Calculated properties

Q: What does PBEsol on HSE06 bands + SOC give for holes in MgCd3Te4 (P-43m)?
A: The charge-carrier drift mobility μ at a temperature of 300 K is 75 cm²/(V s), the μ$_{w}$ (300 K) is 69 cm²/(V s), the carrier diffusion coefficient at room temperature is 1.9 cm²/s, the carrier momentum relaxation time τ$_{m}$ at room temperature is 26 fs, the relative contribution of the acoustic branches to electrical resistivity (nearest 5%) is 10 and the transport effective mass at room temperature is 0.62 m_e.

Q: What does PBEsol on HSE06 bands + SOC give for electrons as charge carriers in Ge$_{2}$SSe (#11)?
A: The charge-carrier drift mobility μ at a temperature of 300 K is 44 cm²/(V s), the μ$_{w}$ (300 K) is 140 cm²/(V s), the carrier diffusion coefficient at room temperature is 1.1 cm²/s, the carrier momentum relaxation time τ$_{m}$ at room temperature is 12 fs, the relative contribution of the acoustic branches to electrical resistivity (nearest 5%) is 10 and the transport effective mass at room temperature is 0.48 m_e.

Q: What does PBEsol on HSE06 bands + SOC give for p-type conduction in chalcopyrite CdP$_{2}$Si (remark: The power factor isn't converged with the carriers' mesh of wavevectors)?
A: The charge-carrier drift mobility μ at a temperature of 300 K is 340 cm²/(V s), the μ$_{w}$ (300 K) is 93 cm²/(V s), the carrier diffusion coefficient at room temperature is 8.8 cm²/s, the carrier momentum relaxation time τ$_{m}$ at room temperature is 88 fs, the relative contribution of the acoustic branches to electrical resistivity (nearest 5%) is 10 and the transport effective mass at room temperature is 0.46 m_e.

Task: estimate the PBEsol on HSE06 bands + SOC result for holes in tetragonal BaO2 (I4/mmm) (remark: At their thermal speed the carriers would travel less than 0.5 nm between collisions, so transport in bands, which the calculation assumes, doesn't hold).
Answer: charge-carrier drift mobility μ at a temperature of 300 K 1.8 cm²/(V s), μ$_{w}$ (300 K) 17 cm²/(V s), carrier diffusion coefficient at room temperature 0.047 cm²/s, carrier momentum relaxation time τ$_{m}$ at room temperature 3.1 fs, relative contribution of the acoustic branches to electrical resistivity (nearest 5%) 15 and transport effective mass at room temperature 3.0 m_e

Q: What does PBEsol on HSE06 bands + SOC give for holes in 1T-PtS2 (P-3m1) (remark: Along at least one direction, the mobility isn't converged)?
A: The charge-carrier drift mobility μ at a temperature of 300 K is 40 cm²/(V s), the μ$_{w}$ (300 K) is 250 cm²/(V s), the carrier diffusion coefficient at room temperature is 1.0 cm²/s, the carrier momentum relaxation time τ$_{m}$ at room temperature is 21 fs, the transport effective mass at room temperature is 0.93 m_e and the total DOS mass m$_{d}$* at room temperature is 3.4 m_e.